Calculated properties

[r2SCAN+rVV10] Co2Mn3SiO10(OH)2 (P2/m): density = 5.26 g/cm³, formation energy with respect to competing phases = 57 meV/atom, atomization energy per atom = 5.05 eV atom⁻¹
[r2SCAN] CaZrTi2O7 (#5): formation enthalpy = -3.45 eV atom⁻¹ [lab value: CaZrTi2O7 (zirconolite, C2/c): formation enthalpy = -3713.8 kJ/mol (298.15 K, oxide melt solution calorimetry)]
[r2SCAN with HSE06 band edges] SrCa(CO3)2 (Pmc21), Cl on O's site, site 2b at 0.5 0.15 0.88 (remark: further charges may be stable): 0–0 transition energy for hole capture starting from charge state 0 = 3.70 eV, lattice reorganization energy λ (h⁺ capture, initial q = 0) = 2.57 eV, mean phonon energy of the q → q + 1 hole-capture transition with q = 0 = 73 meV, lower bound on the electron–phonon coupling strength (Huang–Rhys S) for hole capture at defect charge 0 = 35.0, classical activation energy for non-radiative capture of a hole by the defect with charge 0 = 0.12 eV, emission peak energy for radiative hole capture in charge state 0 = 1.13 eV
[r2SCAN] Hf3Pd2Cu (#123): occupation n_5d per Hf atom = 3.0, normalized first moment of the occupied Hf 5d projected density of states about E_F = -2.57 eV, occupation n_4d per Pd atom = 9.1, normalized first moment of the occupied Pd 4d projected density of states about E_F = -4.13 eV, occupation n_3d per Cu atom = 9.6, normalized first moment of the occupied Cu 3d projected density of states about E_F = -3.49 eV
[r2SCAN+rVV10] Sr2Sb (101) surface (#139), terminated by half a layer of Sr, with Sr and Sb beneath: direction-averaged surface stress (tensile positive) = 0.6 N/m
[PBEsol] Mg2PbSnSe4 (Pmm2), neutral Se vacancy (site 3 of 4), 32-atom cell, from the pure elements: defect formation energy = 2.31 eV
[mBEEF] SrMg5 (#191): formation enthalpy = 0.02 eV atom⁻¹
[r2SCAN] Sr3Mg2In9 (010) surface (#71): surface energy σ = 0.66 J/m2
[HSEsol] Y2ScPt6Pd3 (#12): volume = 16.2 Å³ per atom
[PBEsol] VMo5 (100) surface (#65), 4.4 Å thick film: work function = 4.52 eV
[WC] Li2CdIn (#216): DOS near E_F (about ±0.2 eV) = 0.259 states/eV per atom, average Fermi velocity = 10.88 10⁵ m/s
[r2SCAN] MnPd14Au (#123): Mn 3d projected DOS at the Fermi level (states/eV per Mn atom) = 0.088, Pd 4d projected DOS at the Fermi level (states/eV per Pd atom) = 1.16, Au 5d projected DOS at the Fermi level (states/eV per Au atom) = 0.32